Compound  Symmetry  Case  Functional  Remark  Result
PdAuBi6  R-3  neutral Au-on-Pd antisite, 32-atom cell, from the pure elements  r2SCAN+SOC  doubtful: it includes the strain energy of another functional's geometry  ΔE_f 0.5 eV
C12H7N2O7Pr  Cc  -  r2SCAN+rVV10  -  Pr 5d orbital occupancy per atom 1.2; centre of gravity of the occupied Pr 5d states with respect to the top of the valence band -4.04 eV; C 2p orbital occupancy per atom 2.4; centre of gravity of the occupied C 2p states with respect to the top of the valence band -5.44 eV; O 2p orbital occupancy per atom 4.7; centre of gravity of the occupied O 2p states with respect to the top of the valence band -3.88 eV
Sn3TiO8  Immm  vanadium dopant on a tin site, site 2b at 0 0.5 0.5  r2SCAN with HSE06 band edges  -  zero-phonon line (ZPL) for electron capture at q = +1 2.00 eV; d_FC (electron capture, initial charge state +1) 0.93 eV; ⟨ħω⟩ (e⁻ capture, initial q = +1) 74 meV; lower limit on the Huang–Rhys factor for electron capture by a center of charge +1 12.5; emission peak energy for radiative electron capture in charge state +1 1.07 eV
Co4Se3O9Cl2  Pnma  -  r2SCAN+U  -  formation energy from the elements -1.1 eV per atom
YBO2Se  Cmc2_1  selenium-on-boron antisite defect (SeB)  r2SCAN with HSE06 band edges  -  number of unpaired spins in charge state +1 0.00; number of unpaired spins in charge state 0 1; number of unpaired spins in charge state -1 0.00; number of unpaired spins in charge state -3 0.00
fibrous red phosphorus  -  conduction-band electrons  HSE06+SOC  -  absolute Seebeck coefficient S(T = 900 K) at doping level N = 1e+18 cm⁻³ -728 μV/K; absolute Seebeck coefficient S(T = 900 K) at doping level N = 1e+19 cm⁻³ -529 μV/K; absolute Seebeck coefficient S(T = 900 K) at doping level N = 1e+20 cm⁻³ -331 μV/K; absolute Seebeck coefficient S(T = 900 K) at doping level N = 1e+21 cm⁻³ -137 μV/K
ZrK2As2  Ibam  -  r2SCAN+rVV10  -  c-axis hole mass m_h,c 0.25 m_0; b-axis hole mass m_h,b 2.1 m_0; hole effective mass along a 4.7 m_0
Sr2TiO3F2  P4/nmm  electrons  r2SCAN+SOC  -  absolute Seebeck coefficient S(T = 300 K) at doping level N = 1e+18 cm⁻³ -552 μV/K; absolute Seebeck coefficient S(T = 300 K) at doping level N = 1e+19 cm⁻³ -354 μV/K; absolute Seebeck coefficient S(T = 300 K) at doping level N = 1e+20 cm⁻³ -157 μV/K; absolute Seebeck coefficient S(T = 300 K) at doping level N = 1e+21 cm⁻³ -23 μV/K